Computed values

In4P2AsSb (P-4m2) | r²SCAN | unit cell volume 228.9 Å³ | number of formula units Z 1
Hg1 Li1 Rb1 Te1 (F-43m, #216) | r²SCAN | unit cell volume (16 atoms) 516.9 Å³ | volume per atom 32.30 Å³
K2SrTa2O7 (I4/mmm) | r²SCAN+D3(BJ) | unit cell volume 340.9 Å³ | number of formula units Z 2 | volume per atom 14.20 Å³
Si5 Sn1 (P-3m1, #164) | GGA-PBEsol | volume of the unit cell (Z = 2) 261.2 Å³ | volume per atom 21.77 Å³
Au1 Cu3 O1 S1 (R3m, #160) | MACE-MPA-0 (machine-learned potential) (remark: doubtful: it relaxed to a cell whose proportions differ from the given one's by over 8%) | conventional cell volume (hexagonal axes) 310.8 Å³ | number of formula units Z 3
Fe1 Mn1 Ni1 (P3m1, #156) | PET-OMat-S (machine-learned potential) | volume of the unit cell 32.16 Å³ | number of atoms in the cell 3
TiSe<sub>2</sub> (titanium(IV) selenide) (R-3m, #166) | r²SCAN+D3(BJ) | unit cell volume (hexagonal axes) 202.2 Å³ | number of formula units Z 3
anatase-type ZrO2 (I41/amd) | LDA | volume of the conventional unit cell (12 atoms) 167.0 Å³
Cd2 Mg1 O7 Zn4 (Cm, #8) | r²SCAN | conventional cell volume (28 atoms) 298.3 Å³
As1 Cd2 Sb3 Sn2 (C2, #5) | B3LYP+SOC | cell volume (16 atoms) 560.2 Å³ | volume per atom 35.01 Å³
Ti4CuRh (P4/mmm) | GGA-PBEsol | volume of the conventional unit cell (6 atoms) 89.55 Å³
AuZnAs (P-42m) | GGA-PBEsol | conventional cell volume (12 atoms) 228.0 Å³
Al3 Ni2 Rh1 (P4/mmm, #123) | vdW-DF-C09 | unit-cell volume 74.58 Å³ | number of formula units Z 1
Ga8 O28 Ru1 Ti7 (P1, #1) | HSE | volume of the conventional unit cell 554.0 Å³ | number of formula units Z 1
Mg1 Pb4 S5 (R-3m, #166) | r²SCAN | unit-cell volume (hexagonal axes, Z = 3) 744.6 Å³
TaVMoRu (P4mm) | LDA | unit-cell volume 58.08 Å³ | number of atoms in the cell 4 | volume per atom 14.52 Å³
C<sub>16</sub>H<sub>38</sub>Cl<sub>2</sub>CuN<sub>6</sub>O<sub>8</sub> (P-1, #2) | r²SCAN+rVV10 | unit-cell volume (71 atoms) 585.8 Å³
Al1 Ga1 O6 Y2 (R3, #146) | SevenNet-0+D3(BJ) (machine-learned potential) | unit cell volume (hexagonal axes) 323.0 Å³ | number of formula units Z 3
Co1 Ga2 Ir4 Mn2 Zr1 (P4/mmm, #123) | r²SCAN | unit cell volume (10 atoms) 142.0 Å³
Cu2 P3 Sb1 Sn2 (C2, #5) | MACE-MPA-0 (machine-learned potential) | unit cell volume 378.2 Å³ | number of atoms in the cell 16
Al6 Ca1 (Cmmm, #65) | r²SCAN | cell volume (Z = 2) 274.4 Å³
Hg2 Mg1 S1 Te2 (Cm, #8) | GGA-PBEsol | conventional cell volume 366.8 Å³ | number of formula units Z 2 | volume per atom 30.57 Å³
Cu4 Ge1 Se4 Si1 Te4 Zn2 (Amm2, #38) | r²SCAN | unit cell volume 772.7 Å³ | number of formula units Z 2 | volume per atom 24.15 Å³
Se1 Te1 Zn2 (R3m, #160) | Stillinger-Weber (force field) | unit-cell volume (hexagonal axes, 12 atoms) 307.7 Å³